Simulation summary

Within r2SCAN, Mg<sub>4</sub>(CN<sub>2</sub>)N<sub>2</sub> (Pnma, orthorhombic) is found to have a unit cell volume (Z = 4) of 400.7 Å³ and a volume per atom of 11.13 Å³. C22H26N4O2S2 (P-1) was studied in r2SCAN+rVV10, where its unit cell volume equals 515.8 Å³ and its number of atoms in the cell equals 56. Mo3FeNi2N (Fd-3m) was studied in r2SCAN, where its unit cell volume equals 1346 Å³, its number of atoms in the cell equals 112 and its volume per atom equals 12.02 Å³. Pd3Ni5Si8 (Cm) was studied in PBE, where its unit cell volume (32 atoms) equals 427.0 Å³ and its volume per atom equals 13.34 Å³. Within LDA, Hf<sub>2</sub>PbGeO<sub>8</sub> (Cmmm, orthorhombic) is found to have a unit cell volume (Z = 2) of 285.1 Å³ and a volume per atom of 11.88 Å³. Within r2SCAN+U, Li<sub>2</sub>CoO<sub>3</sub> (Fddd, orthorhombic) is found to have a unit cell volume (Z = 16) of 761.3 Å³ and a volume per atom of 7.930 Å³. Within r2SCAN, Ti<sub>6</sub>GaC (R-3, rhombohedral) is found to have a unit cell volume (hexagonal axes, 24 atoms) of 373.0 Å³. Within r2SCAN, MgPtGe (Pnma, orthorhombic) is found to have a unit cell volume (Z = 4) of 204.0 Å³ and a volume per atom of 17.00 Å³. Within r2SCAN+U, NiInW2O8 (P1) is found to have a unit cell volume of 274.1 Å³ and a number of formula units Z of 2. Fe<sub>3</sub>Ni<sub>4</sub>Pt<sub>4</sub> (Immm, orthorhombic) was studied in r2SCAN, where its unit cell volume equals 283.4 Å³ and its number of atoms in the cell equals 22. Within PET-MAD-S 1.6 (machine-learned potential), In3PSb2 (I-4m2) is found to have a unit cell volume (Z = 2) of 379.5 Å³. Within r2SCAN+D4, dimorphite (As<sub>4</sub>S<sub>3</sub>) (Pnma, orthorhombic) is found to have a unit cell volume (28 atoms) of 753.5 Å³. Within r2SCAN, HfNiBe (P4/nmm, tetragonal) is found to have a unit cell volume of 80.22 Å³ and a number of atoms in the cell of 6. In<sub>3</sub>Ga<sub>2</sub>AlP<sub>6</sub> (P3m1, trigonal) was studied in GFN1-xTB (tight binding), where its unit cell volume (Z = 1) equals 287.8 Å³. ordered Cd<sub>0.25</sub>Zn<sub>0.75</sub>O (R3m, rhombohedral) was studied in PET-OMat-S (machine-learned potential), where its unit cell volume (hexagonal axes) equals 322.6 Å³, its number of atoms in the cell equals 24 and its volume per atom equals 13.44 Å³. Within r2SCAN, K<sub>2</sub>CrMoN<sub>4</sub> (P1, triclinic) is found to have a unit cell volume (8 atoms) of 132.9 Å³.